Calculated properties

## Cu<sub>5</sub>Sc<sub>4</sub>Ca [P4/mmm, #123]
DFT-r2SCAN results
unit cell volume (10 atoms): 178.2 Å³
volume per atom: 17.82 Å³

## Zn<sub>6</sub>ZrY<sub>5</sub> [Immm, #71]
DFT-PBEsol results
unit cell volume (24 atoms): 504.4 Å³

## Sr<sub>2</sub>PH [P4/mmm, #123]
PET-MAD-S 1.6 (machine-learned potential) results
unit cell volume (4 atoms): 99.98 Å³

## rock-salt SnTe [Fm-3m, #225]
optB88-vdW results
unit cell volume: 271.0 Å³
number of formula units Z: 4